Calculated properties

Sc2HfRh3 (Cmmm) was studied in DFT (r2SCAN), where its bulk modulus equals 154 GPa.

PdCrO2 (R-3m) was studied in r²SCAN+D3, where its bulk modulus equals 195 GPa.

Within DFT (r2SCAN), AsS2SnY4 (Imma, no. 74) is found to have a states at the Fermi level of 0.29 per eV per atom.

Within DFT (r2SCAN), the (100) surface plane of ordered Hf0.875Ti0.125O2 (P1, no. 1) is found to have a surface energy of 1.39 J/m2.

Within DFT (r2SCAN), CuSnU (P63/mmc, no. 194) is found to have an electrons per atom (filled shells, Sn 5s) of 1.3, a band centre from the Fermi level (filled shells, Sn 5s) of -7.80 eV, an electrons per atom (filled shells, Sn 5p) of 3.0 and a band centre from the Fermi level (filled shells, Sn 5p) of -2.49 eV.

Within HSE06+D3(BJ), Sb2SSeTe (P21/m) is found to have a calculated band gap of 0.45 eV.

AsBi2Ga3 (P4/mmm, no. 123) was studied in DFT (PBEsol), where its lowest optical phonon at the zone centre (negative if imaginary) equals 19.40 cm⁻¹.

AlGa2V6 (P-1, no. 2) was studied in DFT (r2SCAN), where its interband ε2 (0.5 eV) equals 72, its interband ε2 (0.75 eV) equals 49, its interband ε2 (1 eV) equals 41, its interband ε2 (1.25 eV) equals 34, its interband ε2 (1.5 eV) equals 31 and its interband ε2 (2 eV) equals 24.

Within r²SCAN+rVV10, BCdF4I (C2/m, no. 12) is found to have a field gradient Vzz (Cd) of 6.84 ×10²¹ V/m², a field gradient's asymmetry (Cd) of 0.42, a field gradient Vzz (B) of -0.68 ×10²¹ V/m², a field gradient's asymmetry (B) of 0.32, a quadrupole coupling size (B) of 0.663 MHz and a highest NQR line (B) of 0.337 MHz.

CIrY2Zn (P4/mmm, no. 123) was studied in DFT (r2SCAN) (remark: metallic, and in good metals electrons carry most of the heat), where its bulk over shear modulus equals 1.96, its longitudinal sound speed equals 5.06 km/s, its transverse sound speed equals 2.79 km/s, its mean sound speed equals 3.11 km/s, its Debye temperature equals 346 K and its minimum lattice thermal conductivity equals 0.83 W/(m K).

VOF (vanadium(III) oxyfluoride) (P21/c, no. 14) was studied in r²SCAN+U, where its density equals 4.68 g/cm³. Experimentally, VOF (rutile, P42/mnm) has a density of 4.41 g/cm³ (X-ray density, X-ray cell).

ordered Ba1.5Sr3.5In2 (C2/m, no. 12) was studied in DFT (r2SCAN), where its elastic constant (C44) equals 11.2 GPa, its elastic constant (C55) equals 5.5 GPa, its elastic constant (C66) equals 11.4 GPa, its elastic constant (C15) equals -5.3 GPa, its elastic constant (C25) equals 1.2 GPa and its elastic constant (C35) equals -6.3 GPa.

Within DFT (PBEsol), ordered YNi2SiAs0.5P0.5 (Amm2, no. 38) is found to have a density of states within about 0.4 eV of the Fermi level of 0.499 states/eV per atom, a shear modulus (Hill average) of 78.95 GPa, a Young's modulus (Hill average) of 201.4 GPa, a highest zone-centre vibration of the computed cell of 407.9 cm⁻¹, an energy of mixing from YNi2SiP and YNi2SiAs in the I4mm structure of 0.366 meV/atom and a Poisson's ratio (Hill average) of 0.276.

Within DFT (r2SCAN), CdAs2PbO6 (R3) (remark: without LO-TO splitting) is found to have a highest zone-center phonon of 769 cm-1.

C11H22INO2 (P21, no. 4) was studied in r²SCAN+rVV10, where its electron effective mass equals 1.40 m_e.

Na_Ca in CaF6Mn (Fm-3m, no. 225) (substitution level 1/4) was studied in LAK, where its net spin moment of the cell equals 11 μB and its largest spin moment on one atom equals 2.800 μB.

MgTe (magnesium telluride) (R3m, no. 160) was studied in DFT (r2SCAN), where its lowest optical phonon at the zone centre (negative if imaginary) equals 37.72 cm⁻¹, its mean lattice thermal conductivity at 300 K equals 14.64 W/(m K), its lattice thermal conductivity across the c axis at 300 K equals 14.66 W/(m K), its lattice thermal conductivity along the c axis at 300 K equals 14.58 W/(m K) and its mean lattice thermal conductivity at 300 K with a single isotope of each element equals 15.49 W/(m K).

Within r²SCAN+rVV10, KBiCuCl6 (C2) is found to have a nearest neighbours (Cu–Cl) of 2.30 Å, a nearest neighbours (Bi–Cl) of 2.62 Å and a nearest neighbours (K–Cl) of 3.09 Å.

Y10Ge3Si3 (P-62m) was studied in DFT (r2SCAN), where its unscreened plasma energy of free electrons equals 1.67 eV, its lowest plasmon equals 14.32 eV, its sunlight absorbed by an opaque piece equals 53 %, its daylight through a 10 nm film equals 29 %, its width of hyperbolic range equals 0.00 eV and its mean interband ε2 from 800 to 2500 nm equals 17.

Ba4O3 (R-3m) was studied in linear response in r²SCAN, where its electron-phonon coupling λ equals 0.40.

C2Ge2Pb3Sn (Pmm2, no. 25) ((001) in-plane biaxial strain of +1.6%) was studied in hybrid DFT (HSE06), where its calculated band gap equals 0.00 eV.

Within DFT (r2SCAN), TaV4W (F-43m, no. 216) is found to have an absorption of a small sphere in water (400 to 700 nm) of 9.1 μm²/μm³ and an absorption of a small sphere in water (700 to 1350 nm) of 2.8 μm²/μm³.

Within r²SCAN+rVV10, AgHgI (Pm, no. 6) is found to have an electron density of states mass of 0.47 m_e, an effective density of conduction states at 300 K of 8.1e+18 per cm³, a distance to the next conduction band of 1.12 eV, a hole mass of 1.0 m_e, a hole density of states mass of 2.7 m_e and an effective density of valence states at 300 K of 1.1e+20 per cm³.

Within DFT (r2SCAN), Al2BaZn2 (I4/mmm, no. 139) is found to have a volume of 22.2 Å³/atom.